{"formula": "orthorhombic FrHgF5", "sg": "Imma", "xc": "r2SCAN", "net μ_spin (SOC) [μB per formula unit]": 0.07}
{"formula": "orthorhombic ZrPdAl", "sg": "Cmcm", "xc": "r2SCAN", "N(EF) [per eV per atom]": 0.69}
{"formula": "zinc-blende HgSe", "sg": "F-43m", "case": "neutral Se vacancy (V_{Se}), Se-rich limit", "xc": "r²SCAN+rVV10", "remark": "ends as Hg on Se's site beside a vacancy of Hg", "energy of formation [eV]": 1.5}
{"formula": "Cs2LiCmCl6", "sg": "Fm-3m", "xc": "r²SCAN+rVV10", "abs(ms) on Cm (SOC) [Bohr magnetons]": 6.48, "net μ_spin (SOC) [μB per formula unit]": 6.83}